DFT results

| compound | symmetry | method | bulk modulus K [GPa] |
|---|---|---|---|
| HfMo2PtS8 | C2/m | SevenNet-0 (machine-learned potential) | 41 |
| MgHf5N6 | C2/m | r2SCAN meta-GGA | 261 |
| YInS3 | R3c | DFT (PBEsol) | 74 |
| Sr5Ga2Ge | I4/mcm | r2SCAN meta-GGA | 28 |
| CaRuSi2 | P2_1/m | r2SCAN meta-GGA | 116 |
| Sr4Pd3Ga | Pmm2 | r2SCAN meta-GGA | 37 |
| Rb4CaBr6 | R-3c | r2SCAN+rVV10 | 16 |
| Tl2Ge2O7 | Imma | r2SCAN meta-GGA | 193 |
| ZnRh2Te4 | Fd-3m | r2SCAN+rVV10 | 79 |
| AgTl5 | P4/mmm | DFT (PBEsol) | 40 |
| La3YCu4 | P4/mmm | r2SCAN meta-GGA | 61 |
| VCoCuAl | F-43m | r2SCAN meta-GGA | 166 |
| AlB2-type DyGa2 | - | r2SCAN meta-GGA | 84 |
| SrFeO2 | Cmcm | r2SCAN meta-GGA | 95 |
| Sr2PdCu3As4 | P-4m2 | r2SCAN meta-GGA | 86 |
| NbVGeC | P-3m1 | r2SCAN meta-GGA | 194 |
| La2Au | Pnma | r2SCAN meta-GGA | 46 |
| Ti3VRh2 | Cmmm | r2SCAN meta-GGA | 181 |
| KCd2Zn2P3 | R-3m | r2SCAN meta-GGA | 51 |
| HfZrB4 | Pmmm | r2SCAN meta-GGA | 250 |
| PtSe | P42/m | r2SCAN meta-GGA | 132 |
| Nb4VZnSb2 | I4/mcm | r2SCAN meta-GGA | 163 |
| LaIrPt | Imma | r2SCAN meta-GGA | 130 |
| Mg4RuCu3 | P4/mmm | HSE06 hybrid DFT | 81 |
| τ-boride Hf2Ni21B6 | - | r2SCAN meta-GGA | 246 |
| CeCuSi | P63/mmc | MACE-MPA-0 (machine-learned potential) | 74 |
| Ba7Ag(BO3)6 | P-1 | r2SCAN meta-GGA | 61 |
| LiPd2Be | Fm-3m | r2SCAN meta-GGA | 137 |
| Mn2ScZrS6 | R3 | r2SCAN meta-GGA | 83 |
| In7As3Sb4 | R3 | PET-MAD-S 1.6 (machine-learned potential) | 48 |
| Hf2Nb3Ru | P63/mmc | r2SCAN meta-GGA | 173 |
| V4Cr3Pt | P4/mmm | r2SCAN meta-GGA | 147 |